Computed values

At the DFT-r2SCAN level, BaLaPt$_8$B$_2$ (P6/mmm, No. 191) shows a DOS(E$_F$) (with SOC) of 0.32 per eV per atom. According to DFT-r2SCAN, PuPd (Pnma, No. 62) has a mean imaginary part of the interband dielectric function from 800 to 2500 nm of 35. At the r2SCAN+rVV10 level, Ge$_2$SiP$_4$ (Pnma, No. 62) shows a ΔH$_f$ of -0.1 eV per atom. At the DFT-r2SCAN level, Nb2N3 (Pnma) shows a density ρ of 7.57 g/cc, an energy above the convex hull of competing phases of 13 meV/atom, an atomization energy per atom of 6.57 eV per atom and an electronic density of states at the Fermi level N(E$_F$) of 0.24 per eV per atom. According to DFT-PBEsol, Cu$_8$Ga (I4/mmm, No. 139) has a K$_0$ of 161 GPa. According to DFT-r2SCAN, HfAsS (Immm, No. 71) has a worst-axis resistivity scaling figure of merit ρ$_0$ × λ of 231 ×10⁻¹⁶ Ω m². At the DFT-r2SCAN level, Li$_3$BaCrN$_3$ (R$\bar{3}$, No. 148) shows an in-plane (ab) hole effective mass of 2.5 m_e and an effective hole mass along the crystallographic c axis of 2.8 m_e. According to r2SCAN+U+rVV10, RbScVCl6 (P-31c) has a theoretical E$_g$ of 2.2 eV. At the DFT-r2SCAN level, Nb5Mo4Al (P4/mmm) shows an unscreened Drude plasma energy of 4.48 eV, a minimum unscreened plasma energy over polarizations of 3.30 eV, a lowest plasmon energy ħω_pl of 15.14 eV, a quasi-static Q$_{LSPR}$ (−ε$_1$/ε$_2$) at 633 nm of 0.09, an α$_s$ (opaque sample) of 35 % and a daylight transmittance of a 10 nm film of 15 %. According to DFT-r2SCAN, HfTaNiSi2 (C2/m) has a K$_0$ of 202 GPa. At the DFT-HSE06 level, a (1 1 0)-oriented surface of CdBeO$_2$ (I$\bar{4}$2d, No. 122) (top layer O, then CdBe, from the bulk band edges) shows a surface electron affinity of 3.9 eV. At the DFT-r2SCAN level, TaMnPt$_2$ (P4/mmm, No. 123) shows a magnetization M of 0.0 μB per atom. At the DFT-r2SCAN level, Ga$_3$Al$_2$P$_3$S$_3$ (Pmm2, No. 25) shows an elastic constant C$_{11}$ of 145 GPa, an elastic constant C$_{12}$ of 13.3 GPa, an elastic constant C$_{13}$ of 39.8 GPa, an elastic constant C$_{22}$ of 123 GPa, an elastic constant C$_{23}$ of 36.1 GPa and an elastic constant C$_{33}$ of 91.5 GPa. At the DFT-HSE06 level, a C$_{\mathrm{As}}$ center in MgSnAsP (I2$_1$2$_1$2$_1$, No. 24) (remark: further charges may be stable) shows a (+/-) defect level above the top of the valence band of 0.13 eV and a (+/-) defect level below the bottom of the conduction band of 1.58 eV. According to DFT-HSE06, Ba$_2$TiVS$_6$ (C2/m, No. 12) has a theoretical E$_g$^dir of 0.31 eV. According to DFT-r2SCAN, Pd$_8$BBi$_2$ (C2/m, No. 12) has an unscreened Drude plasma energy of 4.18 eV, a minimum unscreened plasma energy over polarizations of 3.28 eV, a quasi-static Q$_{LSPR}$ (−ε$_1$/ε$_2$) at 633 nm of 0.29, an α$_s$ (opaque sample) of 38 %, a daylight transmittance of a 10 nm film of 29 % and a width of the hyperbolic frequency range of 0.00 eV.